Calculated properties

1. Fe5Si (P4/mmm, tetragonal), As_Si, site fraction 1/4: PET-OMat-S (machine-learned potential) substitutional energy 1.22 eV
2. BaO3Ti (C2221, orthorhombic), Pt_Ti (site 1 of 2), site fraction 1/6: MS-B86bl (remark: doubtful: it includes the strain energy of another functional's geometry) substitutional energy 8.08 eV
3. AsCaPPd2 (I4mm, tetragonal), Sn_As, site fraction 1/9: r2SCAN+SOC (remark: doubtful: it includes the strain energy of another functional's geometry) substitutional energy 0.56 eV
4. Ge7Si3 (I-4m2), In substituting for Ge (site 3 of 4), 1 in 21: r2SCAN substitutional energy 0.84 eV